| Formula | Space group | Theory | Result |
|---|---|---|---|
| Zn3RuSe8 | R-3 | DFT (r2SCAN) | unit-cell volume (hexagonal axes, Z = 3) 722.2 Å³; volume per atom 20.06 Å³ |
| CsLi3Br4 | Pm-3m | DFT (LDA) | cell volume 237.2 Å³; number of formula units Z 1; volume per atom 29.64 Å³ |
| RbLiO | Pnma, orthorhombic | DFT (r2SCAN) | unit cell volume (Z = 4) 202.4 Å³ |
| SrCuSi | P4/nmm | hybrid DFT (HSE06) | cell volume 131.5 Å³; number of formula units Z 2 |
| K2MgGeS4 | C2, monoclinic | hybrid DFT (HSE06) | cell volume V (16 atoms) 427.3 Å³ |
| polar orthorhombic HfO2 | Pca21, orthorhombic | DFT (r2SCAN) | unit cell volume 131.7 Å³; number of formula units Z 4; volume per atom 10.98 Å³ |
| HfZrO4 | I41/a, tetragonal | SevenNet-0 (machine-learned potential) | conventional cell volume 276.6 Å³; number of atoms in the cell 24 |
| GaAlBi2 | Aem2, orthorhombic | MACE-MPA-0 (machine-learned potential) | conventional cell volume (32 atoms) 1050 Å³; volume per atom 32.82 Å³ |
| BeMoSiO6 | P1, triclinic | DFT (r2SCAN) | conventional cell volume 114.0 Å³; number of formula units Z 1 |
| LiSrAs | P-6m2 | SCAN | conventional cell volume 72.31 Å³; number of formula units Z 1; volume per atom 24.11 Å³ |
| NaTiSSe | Pmm2, orthorhombic | DFT (LDA) | volume of the unit cell 98.67 Å³; number of atoms in the cell 4 |
| Nb2CN | P3m1 | DFT (r2SCAN) | cell volume V (8 atoms) 89.66 Å³ |
| B1 ZrN | - | DFT-PBEsol | volume of the unit cell (8 atoms) 93.83 Å³; volume per atom 11.73 Å³ |
| Ag2HgSiTeSe3 | Cm | r²SCAN+rVV10 | volume of the conventional unit cell 422.4 Å³; number of formula units Z 2 |
| ScZrVOs3 | P4mm, tetragonal | DFT (r2SCAN) | volume of the unit cell (6 atoms) 95.04 Å³ |
| Ru6Al5P | Immm | DFT (r2SCAN) | conventional cell volume 311.8 Å³; number of atoms in the cell 24 |